Calculated properties

tetragonal RbCuMnS2 in I-4m2 was studied in r²SCAN, where its net magnetic moment μ equals 0.00 Bohr magnetons per atom.
tetragonal Tl2CaF4 in I4/mmm was studied in r²SCAN, where its net magnetic moment μ equals 0.00 Bohr magnetons per atom.
tetragonal CsLiS in P4/nmm was studied in r²SCAN, where its net magnetic moment μ equals 0.00 Bohr magnetons per atom.
monoclinic NaC8 in P2/m was studied in r2SCAN+rVV10, where its net magnetic moment μ equals 0.00 Bohr magnetons per atom.
Within HSE06+D3, AsI3 in R-3 is found to have a net magnetic moment μ of 0.00 Bohr magnetons per atom.
Within r2SCANh, rhombohedral RaPbSe2 in R-3m is found to have a net magnetic moment μ of 0.00 Bohr magnetons per atom.
Within r2SCAN+U, orthorhombic Cr2TiNbO8 in Imm2 (remark: the magnetic order is undecided) is found to have a net magnetic moment μ of 0.42 Bohr magnetons per atom.
Within r2SCAN+rVV10, tetragonal CaLaRu4B4 in P4/mmm is found to have a net magnetic moment μ of 0.00 Bohr magnetons per atom.
CaCoSi in P4/nmm was studied in r2SCAN+rVV10, where its net magnetic moment μ equals 0.00 Bohr magnetons per atom.
Within r2SCAN+rVV10, tetragonal BaIn2Br4 in I-42d is found to have a net magnetic moment μ of 0.00 Bohr magnetons per atom.
tetragonal Al2SnI2 in I-4m2 was studied in r2SCAN+rVV10, where its net magnetic moment μ equals 0.00 Bohr magnetons per atom.
orthorhombic NiPtTaTe2 in Pnma was studied in r2SCAN+rVV10, where its net magnetic moment μ equals 0.00 Bohr magnetons per atom.
Within HSE, cubic K2TlSb in Fm-3m is found to have a net magnetic moment μ of 0.00 Bohr magnetons per atom.
Within r2SCAN+U, orthorhombic KCo2F6 in Pmn2_1 is found to have a net magnetic moment μ of 0.11 Bohr magnetons per atom.
trigonal Zr4PSBr4 in P-3m1 was studied in vdW-DF3-opt2, where its net magnetic moment μ equals 0.00 Bohr magnetons per atom.
Within r²SCAN, tetragonal aluminum thiophosphate in P-42c is found to have a net magnetic moment μ of 0.00 Bohr magnetons per atom.